Calculated properties

| Crystal | Symmetry | Case | Theory | Remark | Result |
|---|---|---|---|---|---|
| Sc3SnO | Pm-3m | C substituting for O, 1 in 8 | r²SCAN | - | density of electronic states g(E) within roughly 0.4 eV on either side of the Fermi level 0.873 states/eV per atom |
| V6GeAs | Pm-3 | - | rMS-RPBEl | - | density of electronic states g(E) within roughly 0.4 eV on either side of the Fermi level 1.047 states/eV per atom |
| hexagonal Y5Ge3 | P6_3/mcm, #193 | 1.5 GPa | AM05 | - | density of electronic states g(E) within roughly 0.4 eV on either side of the Fermi level 0.644 states/eV per atom |
| LiSr3Ru2O9 | P-3 | Ca substituting for Sr (site 1 of 2), 1 in 9 | optB88-vdW | - | density of electronic states g(E) within roughly 0.4 eV on either side of the Fermi level 0.586 states/eV per atom |
| trigonal K3TiTa2O9 | P-3m1, #164 | neutral vacant oxygen site (Va_O) (next to 2 Ta), 30-site supercell | GGA-PBEsol | - | density of electronic states g(E) within roughly 0.4 eV on either side of the Fermi level 0.000 states/eV per atom |
| Mn2ZrCSi | Cmcm | no spin | r²SCAN | - | density of electronic states g(E) within roughly 0.4 eV on either side of the Fermi level 0.785 states/eV per atom; total energy relative to the ferromagnetically initialized calculation 232.2 meV per Mn atom |
| TiGaPt10P2 | I4/mmm | - | r²SCAN | - | density of electronic states g(E) within roughly 0.4 eV on either side of the Fermi level 0.410 states/eV per atom |
| orthorhombic NbPdSi | Pnma, #62 | - | rev-vdW-DF2 | - | density of electronic states g(E) within roughly 0.4 eV on either side of the Fermi level 0.569 states/eV per atom |
| monoclinic Mn3Fe3PdNi | C2/m, #12 | - | MS-PBEl | - | density of electronic states g(E) within roughly 0.4 eV on either side of the Fermi level 0.689 states/eV per atom; spin polarization ratio near the Fermi energy 35.08 %; largest local spin magnetic moment μ_spin 3.402 Bohr magnetons |
| tetragonal SrRu2GeAs | I4mm, #107 | neutral vacant arsenic site (Va_As), 25-site supercell | r²SCAN+SOC | - | density of electronic states g(E) within roughly 0.4 eV on either side of the Fermi level 0.506 states/eV per atom |
| orthorhombic VNi | Pnma, #62 | substitutional tantalum on the vanadium site (Ta_V) (10-fold site), sublattice concentration 1/16 | r²SCAN | - | density of electronic states g(E) within roughly 0.4 eV on either side of the Fermi level 0.952 states/eV per atom |
| Y3ScSi6Ge6 | Cm | - | GGA-PBEsol | - | density of electronic states g(E) within roughly 0.4 eV on either side of the Fermi level 0.352 states/eV per atom; highest zone-center phonon frequency of the computed cell 425.4 cm-1; mixing enthalpy with respect to C2/m Y2Si3Ge3 and C2/m Sc2Si3Ge3 5.510 meV atom⁻¹ |
| tetragonal Pt4GaSn | P4/mmm, #123 | neutral vacant tin site (Va_Sn), 24-site supercell | r²SCAN | - | density of electronic states g(E) within roughly 0.4 eV on either side of the Fermi level 0.396 states/eV per atom |
| monoclinic ordered Sn2Se0.5S2.5 | Pm, #6 | - | HSE12s | - | density of electronic states g(E) within roughly 0.4 eV on either side of the Fermi level 0.261 states/eV per atom |
| trigonal SnPt4S3Se7 | P3m1, #156 | ε_biax = -0.75% in the (0001) plane | rev-vdW-DF2 | - | density of electronic states g(E) within roughly 0.4 eV on either side of the Fermi level 0.233 states/eV per atom; strain energy 1.177 meV atom⁻¹; half-trace of the in-plane stress tensor (compression negative) -1.248 GPa |
| MnFe8Pt2Pd | Amm2 | - | GGA-PBEsol | not the ground state | density of electronic states g(E) within roughly 0.4 eV on either side of the Fermi level 1.239 states/eV per atom; spin polarization ratio near the Fermi energy -25.40 %; largest local spin magnetic moment μ_spin 3.114 Bohr magnetons |